Calculated properties

Formula & Symmetry & System & Theory & Result \\
\hline
Hf3Ti2W3C4 & P3m1 & neutral W-on-Hf antisite (site 2 of 3), 48-atom cell, from the pure elements & MACE-MPA-0 (machine-learned potential) & formation energy 0.39 eV \\
V4InGaC2 & P-6m2, hexagonal & - & MACE-MPA-0 (machine-learned potential) & lowest zone-center optical phonon frequency (negative if imaginary) 65.98 1/cm \\
Ra2LaWO6 & R-3m & - & r²SCAN+U & formation energy from the elements -3.00 eV per atom \\
Sr4PtCu3 & Pmm2, orthorhombic & - & r²SCAN & absorptive part of the interband relative permittivity at 3 eV 5.8; absorptive part of the interband relative permittivity at 5 eV 2.9 \\
SrBi6O4(PO4)4 & P-1, triclinic & n-type conduction & r²SCAN + spin-orbit coupling & absolute Seebeck coefficient S(T = 900 K) at doping level N = 1e+18 cm⁻³ -754 uV/K; absolute Seebeck coefficient S(T = 900 K) at doping level N = 1e+19 cm⁻³ -556 uV/K; absolute Seebeck coefficient S(T = 900 K) at doping level N = 1e+20 cm⁻³ -357 uV/K; absolute Seebeck coefficient S(T = 900 K) at doping level N = 1e+21 cm⁻³ -154 uV/K \\
LaF3 & P63cm & (11-20) surface, ending in half a plane of F over F, from the bulk band edges & r²SCAN & E_vac − E_CBM 1.88 eV \\
Pd12Au3Sn & P4/mmm, tetragonal & - & r²SCAN & unscreened Drude plasma energy 4.76 eV; smallest principal Drude plasma energy ħω_p 4.46 eV; LSPR quality factor −ε′/ε″ (λ = 633 nm) 0.59; solar absorptance αs (opaque) 31 %; VLT (10 nm film) 26 %; width of the hyperbolic region 0.00 eV \\
Na2MgCl4 & Fd-3m, cubic & - & r²SCAN+rVV10 & formation energy from the elements -2.15 eV per atom \\